Simulation summary

* ScInS2Cl2 (Pmmn): r²SCAN (remark: or more) m*e along the heaviest axis 50 mₑ, hole effective mass in the heaviest direction 50 mₑ
* molybdenum trioxide-II: r²SCAN+D4 (remark: or more) m*e along the heaviest axis 50 mₑ, hole effective mass in the heaviest direction 50 mₑ
* BaHfN2 (P4/nmm): GGA-PBE (remark: or more) m*e along the heaviest axis 50 mₑ
* LiSi6S (R-3m): r²SCAN+rVV10 m*e along the heaviest axis 17.25 mₑ, electron effective mass for density of states calculations 2.37 mₑ, energy of the next band above the CBM at the same k-point, relative to the CBM 0.22 eV, minimum CB to CB+1 separation ΔE_min around the CBM 0.18 eV, minimum eigenvalue of the hole effective-mass tensor 0.35 mₑ, hole effective mass in the heaviest direction 1.29 mₑ
* layered perovskite strontium orthotitanate: a calculation of effective masses (r²SCAN on HSE06's structure, without spin-orbit coupling) (remark: or more) m*e along the heaviest axis 50 mₑ
* ZrBrCl4 (C2): r²SCAN (remark: or more) m*e along the heaviest axis 50 mₑ
* FeOCl-type hafnium nitride chloride: r²SCAN+D4 (remark: or more) m*e along the heaviest axis 50 mₑ, hole effective mass in the heaviest direction 50 mₑ
* Mo2AsTeSe3 (P-3m1): r²SCAN+D4 (remark: or more) m*e along the heaviest axis 50 mₑ, hole effective mass in the heaviest direction 50 mₑ